K₄BaNb₅O₁₅ (C2/m) / PBEsol+DMFT at 600 K, paramagnetic / mass enhancement by DMFT 1.09 / electronic heat capacity coefficient γ by DMFT, per formula unit 13.3 mJ/(mol K²) / instantaneous local moment by DMFT 1.386 μB / lasting local moment by DMFT 0.08 μB / paramagnet's gap by DMFT 0.0 eV
In₂Pa₂S₅ (Cmce) / r2SCAN+rVV10 / net moment 0.22 μB per atom
glassy IGZO (Zn:Ga:In = 68:20:12) / r2SCAN+rVV10 (remark: a learned potential made the glass) / density 5.615 g/cm³ / Young's modulus 92.3 GPa / mean coordination of the cations 4.39 / mean bond length 1.989 Å / formation energy -1.67 eV/atom
CsAg(NO₃)₂ (C2/m) / r²SCAN / mean electron mass 4.00 electron masses
BaCrOsO6 (P312) / r²SCAN / distance to the next valence band of its spin 0.30 eV
silver aluminum selenide (110) (I-42d) with a magnesium germanium phosphide (110) (I-42d) overlayer, lattice match 2 / r2SCAN+rVV10 (remark: this method missed its lab check) / valence offset (film less substrate) 0.22 eV / conduction offset (film less substrate) 0.13 eV
CaPb₂Te₃ (Immm), lattice parameters set to CaSn₂Te₃ values / DD-RSH-CAM / calculated band gap 1.44 eV
Ba3NpO6 (C2/m) / r²SCAN / sizes of spin moments (with spin-orbit coupling, Np) 0.96 μB